V3MoN4 (space group P-6m2) | PBEsol+DMFT | Sommerfeld parameter γ: 7.864 mJ/(mol K²)
Tl2Sc2TeS6 (space group C2/m) | r2SCAN+rVV10 | heat capacity at constant volume (50 K): 87 J/(mol K) | heat capacity at constant volume (100 K): 167 J/(mol K) | heat capacity at constant volume (200 K): 235 J/(mol K) | heat capacity at constant volume (298 K): 255 J/(mol K) | heat capacity at constant volume (600 K): 270 J/(mol K) | heat capacity at constant volume (1000 K): 273 J/(mol K)
Ni2Si3 (space group P63/mmc) | r2SCAN | softest optical mode frequency at q = 0 (negative if unstable): 104.1 cm⁻¹ | average linear CTE at 300 K: 9.272 10⁻⁶/K | thermodynamic Grüneisen parameter γth at 300 K: 1.702 | constant-pressure heat capacity (Cp) at 300 K: 109.95 J/(mol K) | S(298.15 K): 114.30 J/(mol K)
AgAu8Ga6 (space group R-3) | r2SCAN | formation energy relative to the convex hull: 43 meV per atom | cohesive energy of the solid: 3.30 eV atom⁻¹ | Fermi-level density of states: 0.27 per eV per atom | γ_band: 9.4 mJ/(mol K²) | mass per unit volume: 12.42 g/cm^3 | ΔHf (incl. SOC): -0.158 eV atom⁻¹
ScPtGe (space group P63mc) | r2SCAN | formation energy relative to the convex hull: 38 meV per atom | cohesive energy of the solid: 5.64 eV atom⁻¹ | Fermi-level density of states: 0.52 per eV per atom | γ_band: 3.66 mJ/(mol K²) | mass per unit volume: 9.90 g/cm^3 | ΔHf (incl. SOC): -1.102 eV atom⁻¹
ThMgGe2 (space group I4/mmm) | r2SCAN | formation energy relative to the convex hull: 39 meV per atom | cohesive energy of the solid: 4.44 eV atom⁻¹ | Fermi-level density of states: 0.09 per eV per atom | γ_band: 0.84 mJ/(mol K²) | mass per unit volume: 7.32 g/cm^3 | ΔHf (incl. SOC): -0.589 eV atom⁻¹
Mo3N (space group R-3c), on the lattice of Ti3N | PBEsol+DMFT | Sommerfeld parameter γ: 8.428 mJ/(mol K²)
MoNi12Zn3 (space group P4/mmm) | r2SCAN | formation energy relative to the convex hull: 12 meV per atom | cohesive energy of the solid: 4.22 eV atom⁻¹ | Fermi-level density of states: 0.61 per eV per atom | γ_band: 22.9 mJ/(mol K²) | mass per unit volume: 9.28 g/cm^3
ZnMnGa4Se8 (space group C2) | r2SCAN+rVV10 | heat capacity at constant volume (50 K): 115 J/(mol K) | heat capacity at constant volume (100 K): 225 J/(mol K) | heat capacity at constant volume (200 K): 307 J/(mol K) | heat capacity at constant volume (298 K): 329 J/(mol K) | heat capacity at constant volume (600 K): 344 J/(mol K) | heat capacity at constant volume (1000 K): 347 J/(mol K)
CdCN2 (space group R-3m) | PBEsol (remark: doubtful: it relaxed to a cell whose proportions differ from the given one's by over 8%) | average linear CTE at 300 K: 10.26 10⁻⁶/K | thermodynamic Grüneisen parameter γth at 300 K: 1.255 | constant-pressure heat capacity (Cp) at 300 K: 70.76 J/(mol K) | S(298.15 K): 84.64 J/(mol K)
LaGaSi (space group I41md) | r2SCAN | formation energy relative to the convex hull: 0.0 meV per atom | cohesive energy of the solid: 4.62 eV atom⁻¹ | Fermi-level density of states: 0.26 per eV per atom | γ_band: 1.86 mJ/(mol K²) | mass per unit volume: 5.84 g/cm^3
half-Heusler TbPtSb | r2SCAN | heat capacity at constant volume (50 K): 33.6 J/(mol K) | heat capacity at constant volume (100 K): 58.8 J/(mol K) | heat capacity at constant volume (200 K): 70.2 J/(mol K) | heat capacity at constant volume (298 K): 72.6 J/(mol K) | heat capacity at constant volume (600 K): 74.4 J/(mol K) | heat capacity at constant volume (1000 K): 74.7 J/(mol K)
Fe6IrPtAl8 (space group I4/mmm) | PBEsol+DMFT | Sommerfeld parameter γ: 70.18 mJ/(mol K²)
CaRhIr2Ga4 (space group R-3m) | r2SCAN | formation energy relative to the convex hull: 52 meV per atom | cohesive energy of the solid: 4.75 eV atom⁻¹ | Fermi-level density of states: 0.37 per eV per atom | γ_band: 7.04 mJ/(mol K²) | mass per unit volume: 9.99 g/cm^3 | ΔHf (incl. SOC): -0.600 eV atom⁻¹
V3Al (space group P63/mmc) | PBEsol+DMFT | Sommerfeld parameter γ: 18.380 mJ/(mol K²)
orthorhombic Bi2SiO5 (space group Cmc21) | r2SCAN+rVV10, harmonic, at constant volume | harmonic heat capacity at 298 K by r2SCAN: 150.4 J/(mol K)
YIrAl4 (space group Pmma) | r2SCAN | formation energy relative to the convex hull: 99 meV per atom | cohesive energy of the solid: 5.01 eV atom⁻¹ | Fermi-level density of states: 0.25 per eV per atom | γ_band: 3.54 mJ/(mol K²) | mass per unit volume: 5.95 g/cm^3 | ΔHf (incl. SOC): -0.731 eV atom⁻¹
Ti2V2Mn (space group I4/mmm) | PBEsol+DMFT | Sommerfeld parameter γ: 18.395 mJ/(mol K²)
Pd3Cu3Al2 (space group Pmmm) | r2SCAN | formation energy relative to the convex hull: 48 meV per atom | cohesive energy of the solid: 4.40 eV atom⁻¹ | Fermi-level density of states: 0.26 per eV per atom | γ_band: 4.88 mJ/(mol K²) | mass per unit volume: 8.83 g/cm^3
Ni3SiB (space group C2/m) | r2SCAN | formation energy relative to the convex hull: 65 meV per atom | cohesive energy of the solid: 5.32 eV atom⁻¹ | Fermi-level density of states: 0.28 per eV per atom | γ_band: 3.30 mJ/(mol K²) | mass per unit volume: 7.28 g/cm^3
MoTe2 (space group P-6m2) | r2SCAN+rVV10 | vibrational entropy at 50 K: 12.3 J/(mol K) | vibrational entropy at 100 K: 37.5 J/(mol K) | vibrational entropy at 200 K: 78.3 J/(mol K) | vibrational entropy at 298 K: 105.6 J/(mol K) | vibrational entropy at 600 K: 156.6 J/(mol K) | vibrational entropy at 1000 K: 194.4 J/(mol K); vs observed: MoTe2 (P63/mmc): standard entropy = 115.27 J/(mol K)
chalcopyrite LiGaTe2 | a learned potential, harmonic, on a structure that the potential relaxed and DFT didn't | upper edge divided by lower edge of the lowest-frequency gap in the phonon spectrum computed with a machine-learning force field (1 without a gap): 1.15 | ZPE (MLIP): 32.2 meV per atom | MLIP vibrational entropy S_vib at 298 K: 147.6 J/(mol K)
Sn3Bi (space group Fm-3m) | r2SCAN+rVV10 | formation energy relative to the convex hull: 197 meV per atom | cohesive energy of the solid: 3.04 eV atom⁻¹ | Fermi-level density of states: 0.53 per eV per atom | γ_band: 4.96 mJ/(mol K²) | mass per unit volume: 8.47 g/cm^3 | ΔHf (incl. SOC): 0.202 eV atom⁻¹
B4C (space group Cm) | r2SCAN, harmonic | r2SCAN first phonon gap ω_top/ω_bottom (no gap = 1): 1.06 | zero-point energy EZP from r2SCAN phonons: 139.6 meV per atom | lattice vibrational entropy (r2SCAN, T = 298 K): 25.5 J/(mol K); vs observed: B4C (phase not stated): standard entropy = 6.47 cal/(mol K) (298 K, nonstoichiometric phase)
brownmillerite Sr2In2O5 | a learned potential, harmonic, on a structure that the potential relaxed and DFT didn't | upper edge divided by lower edge of the lowest-frequency gap in the phonon spectrum computed with a machine-learning force field (1 without a gap): 1.05 | ZPE (MLIP): 52.9 meV per atom | MLIP vibrational entropy S_vib at 298 K: 223.2 J/(mol K)
Sb-substituted Ni3Ga (2 of 5 Ga sites) | r2SCAN | volume change on formation from the elements: -16.3 % | heat of formation: -0.212 eV/atom | energy relative to the lowest-energy decomposition products: 0.0052 eV/atom
LuRh4B4 (space group I41/acd) | r2SCAN | formation energy relative to the convex hull: 26 meV per atom | cohesive energy of the solid: 6.26 eV atom⁻¹ | Fermi-level density of states: 0.52 per eV per atom | γ_band: 11.07 mJ/(mol K²) | mass per unit volume: 10.15 g/cm^3; vs observed: LuRh4B4 (CeCo4B4 type, P42/nmc): Sommerfeld coefficient = 26.01 mJ/(mol K²) (heat capacity)
eta-Nb3Fe3N | r2SCAN | formation energy relative to the convex hull: 0.0 meV per atom | cohesive energy of the solid: 5.92 eV atom⁻¹ | Fermi-level density of states: 0.43 per eV per atom | γ_band: 7.07 mJ/(mol K²) | mass per unit volume: 8.16 g/cm^3
Y4IrSe3 (space group Cmmm) | r2SCAN | formation energy relative to the convex hull: 27 meV per atom | cohesive energy of the solid: 5.66 eV atom⁻¹ | Fermi-level density of states: 0.38 per eV per atom | γ_band: 7.20 mJ/(mol K²) | mass per unit volume: 6.62 g/cm^3 | ΔHf (incl. SOC): -1.756 eV atom⁻¹
Zr2Pd3Zn2 (space group C2/m) | r2SCAN | formation energy relative to the convex hull: 74 meV per atom | cohesive energy of the solid: 4.39 eV atom⁻¹ | Fermi-level density of states: 0.57 per eV per atom | γ_band: 9.31 mJ/(mol K²) | mass per unit volume: 8.82 g/cm^3
Mg3ZnO4 (space group Pm-3m) | r2SCAN | heat capacity at constant volume (50 K): 8.0 J/(mol K) | heat capacity at constant volume (100 K): 43.2 J/(mol K) | heat capacity at constant volume (200 K): 116.8 J/(mol K) | heat capacity at constant volume (298 K): 152.8 J/(mol K) | heat capacity at constant volume (600 K): 186.4 J/(mol K) | heat capacity at constant volume (1000 K): 194.4 J/(mol K)
Hf3TiRh4 (space group P4/mmm) | r2SCAN | formation energy relative to the convex hull: 82 meV per atom | cohesive energy of the solid: 6.53 eV atom⁻¹ | Fermi-level density of states: 0.89 per eV per atom | γ_band: 16.88 mJ/(mol K²) | mass per unit volume: 12.46 g/cm^3 | ΔHf (incl. SOC): -0.848 eV atom⁻¹